Calculated properties

LaAuSiH (P-3m1) by DFT-r2SCAN -> total magnetic moment per formula unit 0.00 μB
Au₇Co (Fm-3m) by DFT-r2SCAN (remark: not the ground state) -> magnetic moment per formula unit 2.10 μB
In2GaAsTe3 (Pmm2) by DFT-HSE06 -> total magnetic moment per formula unit 0.00 μB
Ba2BeGe3 (P6/mmm) by r2SCAN+rVV10 -> total magnetic moment 0.00 μB/formula unit
Sc₂Sb (P4/nmm) by DFT-r2SCAN (remark: the magnetic order is undecided) -> total magnetic moment 0.41 μB/formula unit
reidite (ZrSiO4) (I41/a) by DFT-r2SCAN -> total magnetic moment 0.00 μB/formula unit
CuNbS₂ (P6₃mc) by DFT-PBE -> total magnetic moment 0.00 μB/formula unit
Ti₄FeCoRh₄Sn₄ (P-42m) by DFT-r2SCAN -> magnetic moment 0.73 μB/formula unit
α-Tb₂S₃ by DFT-r2SCAN (remark: 4f moments left out) -> magnetic moment 0.00 μB/formula unit
Mn3Co5Ni2 (P3m1) by OFR2 (remark: doubtful; another spin order may be lower) -> net magnetic moment 6.13 μB/formula unit
KCrS2O8 (P-3) by DFT-PBEsol -> net moment 3.0 μB/formula unit
Ta₃Cr₂NbC₆ (Pmm2) by DFT-PBEsol (remark: doubtful; another spin order may be lower) -> magnetic moment per formula unit 4.10 μB
Ca2RuIn (R3m) by DFT-r2SCAN -> total magnetic moment 0.03 μB/formula unit
CsK2CeCl6 (R3) by MGGAC (remark: another spin order may be lower) -> total magnetic moment 1.0 μB per formula unit
Tl₂BaIn₂I₆ (I4/mmm) by r2SCAN+rVV10 -> magnetic moment 0.00 μB per formula unit
LiAg₇Al₈S₁₆ (I-4) by DFT-r2SCAN -> net moment per formula unit 0.00 μB